Simulation summary

G0W0@r2SCAN, before the exciton gives BiK3O4 (P-1, No. 2) a calculated band gap by G0W0, before the exciton of 3.73 eV.